First-principles data

Be2InSi2N5 [P21] / r2SCAN / net magnetic moment per formula unit: 0.00 μB
Ba16Sr7CuU8O48 [P-1] / HSE06 / net moment per formula unit: 1.00 μB
cubic NiCo₄Hf [F4̄3m] / r2SCAN / magnetic moment: 6.58 μB/formula unit
trigonal Sc₅Tl₂N₄ [P3̄m1] / r2SCAN / magnetic moment per formula unit: 0.00 μB